{"formula": "tantalum niobium selenide Ta2NbSe3", "sg": "R32", "xc": "PBEsol+DMFT", "Sommerfeld parameter γ [mJ/(mol K²)]": 11.616}